Calculated properties

## HfSi2N4 in R-3m
HSE06+D3 results
magnetic moment: 0.00 μB per atom

## MnSb2O6 in C2/m
r²SCAN+U results
nearest neighbours (Sb–O): 1.88 Å
nearest neighbours (Mn–O): 2.02 Å

## ordered Na0.5Li0.5Br0.5Cl0.5 in R3m
r2SCAN results
shear modulus: 15 GPa
Young's modulus: 38 GPa

## RuC4O4I2 in C2/c
r²SCAN+rVV10 results
energy above hull: 133 meV/atom
cohesive energy: 5.37 eV/atom
density: 3.26 g/cm³
formation energy with spin-orbit coupling: -0.654 eV/atom

## Li2Ba4Cd3P6 (lithium barium cadmium phosphide) in Cmcm
r²SCAN+rVV10 results
hole mass (along a): 0.28 m_e
hole mass (along b): 0.73 m_e
hole mass (along c): 16 m_e

## EuSi6ON8 in Imm2
r2SCAN results
energy above hull: 29 meV/atom
cohesive energy: 5.96 eV/atom
density: 3.91 g/cm³

## ordered CdTe0.5Se0.5 in P-4m2
HSE06 + SOC results
undoped conductivity over relaxation time (a, 600 K): 5.7e-05 ×10¹⁸ per Ω m s
undoped conductivity over relaxation time (a, 900 K): 0.0041 ×10¹⁸ per Ω m s
undoped conductivity over relaxation time (c, 600 K): 5.6e-05 ×10¹⁸ per Ω m s
undoped conductivity over relaxation time (c, 900 K): 0.0041 ×10¹⁸ per Ω m s

## KGdAuSe3 in Cmcm
r²SCAN+rVV10 results
mean Bader charge (K): 0.82 e
mean Bader charge (Gd): 1.82 e
mean Bader charge (Au): -0.16 e
mean Bader charge (Se): -0.83 e

## Mg4Au2Ag3 in P-3m1, Pd substituting for Ag (14-fold site), 1 in 12
r2SCAN results
density of states within about 0.4 eV of the Fermi level: 0.267 states/eV per atom

## SrCuGa intermetallic in P4/nmm
r2SCAN results
volume: 23.5 Å³ per atom

## Sc2GeAt2 in R-3m
r²SCAN+D3(BJ) results
formation energy: -1.26 eV per atom

## RhPtBeZn intermetallic in F-43m
r2SCAN results
formation energy: -0.60 eV per atom

## SiSe2 in I-42d, temperature: 300
HSE06 results
lattice thermal conductivity along c at 300 K by the Boltzmann equation in HSE06: 7.37 W/(m K)
rise in the lattice thermal conductivity in HSE06 at 300 K with one isotope of each element: 4.7 %

## In2GaAs3 (indium gallium arsenide) in I-4m2, (116) face
r2SCAN results
surface energy: 0.59 J/m²

## Sr2RhZn in Amm2
r2SCAN results
plasma frequency: 3.50 eV
rms Fermi velocity: 5.38 ×10⁵ m/s
resistivity times mean free path: 22.8 ×10⁻¹⁶ Ω m²
lowest plasma frequency: 2.52 eV
highest plasma frequency: 4.44 eV
resistivity times mean free path along best axis: 14.9 ×10⁻¹⁶ Ω m²

## ordered ZnS0.5Te0.5 in P3m1
MACE-MPA-0 (machine-learned potential) results
lowest optical phonon at the zone centre (negative if imaginary): 30.07 cm⁻¹

## ZrO2(100) (P42/nmc) on top of CuGaS2(110) (I-42d)
r²SCAN+rVV10 results
work of separation: 1.50 J/m²
shortest distance across: 1.87 Å
interface dipole: -2.01 eV

## body-centered cubic Ra
r2SCAN results
permittivity at 633 nm (ε1): -5.2
permittivity at 633 nm (ε2): 13

## ordered Hf0.5Zr0.5Se0.5S2.5 in Pm
rev-vdW-DF2 results
formation energy: -1.27 eV per atom

## Ba5Rh2 intermetallic in C2/c
r2SCAN results
mean Bader basin volume (Ba): 37.7 Å³
mean Bader basin volume (Rh): 42.5 Å³

## Zn5Al2 intermetallic in P4/mbm
r2SCAN results
calculated band gap: 0.00 eV

## TaIr3Al2 in P4/mmm, at 20 GPa
r2SCAN results
change in volume: -6.254 %

## FrNbS4 (francium niobium sulfide) in C2/c
r²SCAN+rVV10 results
volume: 33.6 Å³ per atom

## CaLa2Si2S2 in R-3m
r2SCAN results
resistivity at 300 K of a square wire 8 nm wide in r2SCAN, with any correction for spin-orbit coupling: 36.0 μΩ cm
Drude lifetime of the electrons at 300 K in r2SCAN, with any correction for spin-orbit coupling: 12.8 fs
phonon-limited resistivity at 77 K by Ziman's formula in r2SCAN, with any correction for spin-orbit coupling: 4.41 μΩ cm
plasma energy in r2SCAN, with any correction for spin-orbit coupling: 3.22 eV
rise of the phonon-limited resistivity with temperature at 300 K in r2SCAN, with any correction for spin-orbit coupling: 0.398 % per K
ratio of the highest to the lowest resistivity by direction: 449.36